Calculated properties

Within r2SCAN, NaCl in F-43m is found to have a unit-cell volume of 235.4 Å³, a number of formula units Z of 4 and a volume per atom of 29.43 Å³.
C6H8N10O10 in No. 2 was studied in HSE06+D3, where its unit-cell volume (Z = 1) equals 342.8 Å³.
Within PBEsol, HfO8SiZr2 in No. 10 is found to have a unit-cell volume of 137.1 Å³ and a number of atoms in the cell of 12.
Within PBEsol, BaSr in No. 65 is found to have a unit-cell volume of 217.8 Å³ and a number of formula units Z of 2.
Ag3Pt4 in No. 146 was studied in r2SCAN, where its unit-cell volume (hexagonal axes, 21 atoms) equals 336.9 Å³.
Within r2SCAN, EuBr2 in P42/mnm is found to have a unit-cell volume of 229.9 Å³ and a number of atoms in the cell of 6.
IrLi4O4 in No. 87 was studied in HSE06 (remark: not the ground state), where its unit-cell volume (18 atoms) equals 188.8 Å³.
Al2B2Cr3 in No. 65 was studied in PET-OMat-S (machine-learned potential) (remark: not the ground state), where its unit-cell volume (14 atoms) equals 150.5 Å³.
Within PBEsol, CoCuSn2 in No. 164 is found to have a unit-cell volume of 69.12 Å³, a number of formula units Z of 1 and a volume per atom of 17.28 Å³.
Within PBEsol, Cd5S6Zn in No. 156 is found to have a unit-cell volume (Z = 1) of 285.0 Å³.
kagome iron monostannide was studied in PBE (remark: not the ground state), where its unit-cell volume equals 108.2 Å³ and its number of atoms in the cell equals 6.
Within r2SCAN, KSb3O4Br2 in Amm2 is found to have a unit-cell volume (20 atoms) of 392.0 Å³ and a volume per atom of 19.60 Å³.